- In₂Zn₃Te₆ in R3, No. 146, T = 600 K: r2SCAN+rVV10 cubic-to-harmonic force ratio in percent at classical thermal displacements 29, percent of heat-carrying phonon scattering due to four-phonon processes 18, coherences' conductivity κ_C as a percentage of total lattice thermal conductivity 7
- SnZrMnO₆ in P4₂nm, No. 102, T = 600 K: r2SCAN+U cubic-to-harmonic force ratio in percent at classical thermal displacements 19, percent of heat-carrying phonon scattering due to four-phonon processes 7, coherences' conductivity κ_C as a percentage of total lattice thermal conductivity 9
- Y3ONSe2 in C2/m, at 300 K: r²SCAN cubic-to-harmonic force ratio in percent at classical thermal displacements 15, percent of heat-carrying phonon scattering due to four-phonon processes 10, coherences' conductivity κ_C as a percentage of total lattice thermal conductivity 4
- MgCN₂ in I4̄2d, No. 122, T = 300 K: r²SCAN cubic-to-harmonic force ratio in percent at classical thermal displacements 16
- Y2Se2S in Immm, at 300 K: r2SCAN+rVV10 cubic-to-harmonic force ratio in percent at classical thermal displacements 18, percent of heat-carrying phonon scattering due to four-phonon processes 7, coherences' conductivity κ_C as a percentage of total lattice thermal conductivity 2
- perovskite CrMn₂SbO₆, T = 600 K: r2SCAN+U cubic-to-harmonic force ratio in percent at classical thermal displacements 21, percent of heat-carrying phonon scattering due to four-phonon processes 31, coherences' conductivity κ_C as a percentage of total lattice thermal conductivity 36
- NaLa(CO3)2 in Pmc21, at 300 K: r²SCAN cubic-to-harmonic force ratio in percent at classical thermal displacements 13
- InSbS in C2/m, No. 12, T = 600 K: r2SCAN+rVV10 cubic-to-harmonic force ratio in percent at classical thermal displacements 26, percent of heat-carrying phonon scattering due to four-phonon processes 18, coherences' conductivity κ_C as a percentage of total lattice thermal conductivity 4
- AlBiO₃ in R3̄, No. 148, T = 600 K: r2SCAN+rVV10 cubic-to-harmonic force ratio in percent at classical thermal displacements 19, percent of heat-carrying phonon scattering due to four-phonon processes 4, coherences' conductivity κ_C as a percentage of total lattice thermal conductivity 6
- Cu₂SiSe₃ in Cmc2₁, No. 36, T = 300 K: r²SCAN cubic-to-harmonic force ratio in percent at classical thermal displacements 21, percent of heat-carrying phonon scattering due to four-phonon processes 13, coherences' conductivity κ_C as a percentage of total lattice thermal conductivity 2
- YLaO₂Se in P2₁/m, No. 11, T = 600 K: r²SCAN cubic-to-harmonic force ratio in percent at classical thermal displacements 19, percent of heat-carrying phonon scattering due to four-phonon processes 14, coherences' conductivity κ_C as a percentage of total lattice thermal conductivity 10
- VTaAg₆S₈ in P4̄m2, No. 115, T = 300 K: r2SCAN+rVV10 cubic-to-harmonic force ratio in percent at classical thermal displacements 21, percent of heat-carrying phonon scattering due to four-phonon processes 40, coherences' conductivity κ_C as a percentage of total lattice thermal conductivity 9
- BaCaZnSb2 in Cmc21, at 600 K: r2SCAN+rVV10 cubic-to-harmonic force ratio in percent at classical thermal displacements 28, percent of heat-carrying phonon scattering due to four-phonon processes 16, coherences' conductivity κ_C as a percentage of total lattice thermal conductivity 15
- YCN₂F in P2₁/m, No. 11, T = 600 K: r²SCAN cubic-to-harmonic force ratio in percent at classical thermal displacements 20, percent of heat-carrying phonon scattering due to four-phonon processes 13, coherences' conductivity κ_C as a percentage of total lattice thermal conductivity 17
- NaBa3BiO6 in R-3c, at 600 K: r²SCAN cubic-to-harmonic force ratio in percent at classical thermal displacements 25, percent of heat-carrying phonon scattering due to four-phonon processes 12, coherences' conductivity κ_C as a percentage of total lattice thermal conductivity 23
- Ba4NiSbO8 in Cmmm, at 600 K: r2SCAN+U cubic-to-harmonic force ratio in percent at classical thermal displacements 23, percent of heat-carrying phonon scattering due to four-phonon processes 10, coherences' conductivity κ_C as a percentage of total lattice thermal conductivity 16
- IrTiSr₂O₆ in C2/m, No. 12, T = 600 K: r²SCAN cubic-to-harmonic force ratio in percent at classical thermal displacements 20, percent of heat-carrying phonon scattering due to four-phonon processes 25, coherences' conductivity κ_C as a percentage of total lattice thermal conductivity 25
- CrInTeO₆ in P3̄1c, No. 163, T = 600 K: r2SCAN+U cubic-to-harmonic force ratio in percent at classical thermal displacements 18, percent of heat-carrying phonon scattering due to four-phonon processes 6, coherences' conductivity κ_C as a percentage of total lattice thermal conductivity 5
- Ni₂CaO₄ in P2/c, No. 13, T = 300 K: r2SCAN+U cubic-to-harmonic force ratio in percent at classical thermal displacements 15, percent of heat-carrying phonon scattering due to four-phonon processes 4, coherences' conductivity κ_C as a percentage of total lattice thermal conductivity 9
- GdRbTe₄ in P4/nbm, No. 125, T = 300 K: r2SCAN+rVV10 cubic-to-harmonic force ratio in percent at classical thermal displacements 22, percent of heat-carrying phonon scattering due to four-phonon processes 7, coherences' conductivity κ_C as a percentage of total lattice thermal conductivity 8
- PdSe₂O₅ in C2/c, No. 15, T = 600 K: r2SCAN+rVV10 cubic-to-harmonic force ratio in percent at classical thermal displacements 21, percent of heat-carrying phonon scattering due to four-phonon processes 14, coherences' conductivity κ_C as a percentage of total lattice thermal conductivity 15
- NaSrAs in P-62m, at 300 K: r2SCAN+rVV10 cubic-to-harmonic force ratio in percent at classical thermal displacements 18, percent of heat-carrying phonon scattering due to four-phonon processes 9, coherences' conductivity κ_C as a percentage of total lattice thermal conductivity 5
- Cs2TcF6 in P-3m1, at 300 K: r²SCAN cubic-to-harmonic force ratio in percent at classical thermal displacements 21, percent of heat-carrying phonon scattering due to four-phonon processes 29, coherences' conductivity κ_C as a percentage of total lattice thermal conductivity 18
- BiYRb₂Se₄ in P2/m, No. 10, T = 300 K: r2SCAN+rVV10 cubic-to-harmonic force ratio in percent at classical thermal displacements 21, percent of heat-carrying phonon scattering due to four-phonon processes 8, coherences' conductivity κ_C as a percentage of total lattice thermal conductivity 7